Computed values

Crystal	Symmetry	System	Functional	Largest phase-matchable effective SHG coefficient at 1064 nm [pm/V]	d_eff²/n³ for phase-matched SHG at 1064 nm [pm²/V²]	Powder d_eff (λ = 1064 nm) [pm/V]	Maximum SHG coefficient d for parallel pump and harmonic polarizations at 1064 nm [pm/V]
monoclinic K1 O1 P1 Rb2 S3	Cm, No. 8	wavelength: 1064	at 1064 nm, r²SCAN carried to HSE06's gap by Miller's rule	3.63	2.437	2.93	4.39
monoclinic Ga1 Li1 N4 Si2	Pc, No. 7	wavelength: 1064	at 1064 nm, r²SCAN carried to HSE06's gap by Miller's rule	0.13	0.00	1.20	1.78